According to DFT-PBEsol, monoclinic AuAgC4N4 (P2/c) has a cell volume (20 atoms) of 391.7 Å³.
At the DFT (r2SCAN) level, cubic Mn4Rh3Te4 (P-43m) shows a volume of the unit cell of 224.7 Å³, a number of formula units Z of 1 and a volume per atom of 20.43 Å³.
At the DFT (LDA) level, CsCl-type LiPd (Pm-3m) shows a volume of the conventional unit cell (2 atoms) of 24.15 Å³.
At the DFT-PBEsol level, Na2ZrF6 (P-62m) shows a conventional cell volume (9 atoms) of 101.9 Å³.
According to DFT (r2SCAN), tetragonal TbNi4P2 (P4_2/mnm) has a volume of the conventional unit cell of 178.5 Å³ and a number of formula units Z of 2.
According to GFN1-xTB (tight binding), trigonal SiGe (P3m1) has a cell volume (12 atoms) of 276.7 Å³.
According to rVV10, urea phase IV (CH4N2O) has a volume of the conventional unit cell of 134.2 Å³ and a number of formula units Z of 2.
At the PET-OMat-S (machine-learned potential) level, monoclinic In5AlN4P2 (Cm) shows a unit cell volume of 431.1 Å³ and a number of formula units Z of 2.
At the DFT (r2SCAN) level, tetragonal Fr2HgO2 (I4/mmm) shows a unit-cell volume of 302.0 Å³ and a number of formula units Z of 2.
According to PET-MAD-S 1.6 (machine-learned potential), MgZnF4 (Cmmm) has a volume of the conventional unit cell of 134.2 Å³ and a number of atoms in the cell of 12.
At the CHGNet 0.3.0 (machine-learned potential) level, β-brass (CuZn) (Pm-3m) shows a cell volume (Z = 1) of 25.90 Å³ and a volume per atom of 12.95 Å³.
At the DFT (r2SCAN) level, monoclinic Sr5SnNb36O96 (Pm) shows a unit cell volume of 1804 Å³ and a number of formula units Z of 1.
At the DFT-PBEsol level, Ti2PtAl3 (P63/mmc) shows a unit cell volume of 184.6 Å³ and a number of formula units Z of 2.
According to DFT-PBEsol, rhombohedral CaAl2B2O7 (R32) has a unit cell volume (hexagonal axes, Z = 3) of 473.0 Å³.
According to DFT-PBEsol, trigonal Cu3In2 (P-3m1) has a unit cell volume (5 atoms) of 81.67 Å³.
At the DFT (r2SCAN) level, cubic MgHf3C (Pm-3m) (remark: doubtful: two programs disagree under PBEsol) shows a volume of the conventional unit cell (5 atoms) of 91.94 Å³.
At the DFT-PBEsol level, rhombohedral Cu3S2 (R32) shows a unit cell volume (hexagonal axes, 15 atoms) of 218.7 Å³ and a volume per atom of 14.58 Å³.
At the DFT (r2SCAN) level, orthorhombic KFe4N4 (Cmmm) shows a cell volume V (Z = 2) of 285.3 Å³.
At the DFT-PBEsol level, orthorhombic Al4GaSb3Se3 (Pmm2) shows a cell volume of 307.1 Å³ and a number of atoms in the cell of 11.
At the DFT (r2SCAN) level, hexagonal Sc2NiAs2 (P6_3/mmc) shows a unit cell volume (10 atoms) of 177.6 Å³.
At the SevenNet-l3i5 (machine-learned potential) level, tetragonal CuWAl6 (P4/mmm) shows a volume of the unit cell (8 atoms) of 117.9 Å³.
At the DFT (r2SCAN) level, rhombohedral Cs2PbTa6Cl18 (R-3) shows a conventional cell volume (hexagonal axes, Z = 3) of 2094 Å³.
At the DFT-PBE level, triclinic LiTa2WB6 (P-1) shows a unit cell volume of 192.6 Å³, a number of atoms in the cell of 20 and a volume per atom of 9.630 Å³.
At the DFT-PBEsol level, rhombohedral WRe3S4Te4 (R3m) shows a unit-cell volume (hexagonal axes) of 761.5 Å³ and a number of atoms in the cell of 36.
According to hybrid DFT (HSE06), orthorhombic Sc3TiN4 (Cmmm) has a unit cell volume of 170.9 Å³ and a number of formula units Z of 2.
At the PET-OMAD-S (machine-learned potential) level, orthorhombic Sr2Cu2CdGe3 (Amm2) shows a volume of the conventional unit cell (Z = 2) of 338.9 Å³.
According to DFT (r2SCAN), trigonal Ga2Al4As3Bi3 (P3m1) has a volume of the conventional unit cell of 327.8 Å³ and a number of formula units Z of 1.
At the PBE+U level, La3NdCr4O12 (Pm) shows a volume of the conventional unit cell of 244.0 Å³ and a number of atoms in the cell of 20.
According to rev-vdW-DF2, orthorhombic TiMo2TaTe8 (Pmm2) has a cell volume (Z = 1) of 310.9 Å³ and a volume per atom of 25.91 Å³.
According to DFT (r2SCAN), tetragonal TaFe4As2 (P4_2/mnm) has a unit cell volume (14 atoms) of 186.3 Å³.
According to DFT (r2SCAN), monoclinic SnSi4C3Ge2 (Cm) has a cell volume of 299.6 Å³ and a number of atoms in the cell of 20.
According to DFT-PBEsol, CsNa2SbSeS3 (Cm) has a unit cell volume (Z = 2) of 479.4 Å³.